{"compound": "Li2MgGeS4", "space_group": "Pmn21", "method": "r2SCAN", "volume of the unit cell [Å³]": 332.6, "number of formula units Z": 2, "volume per atom [Å³]": 20.79}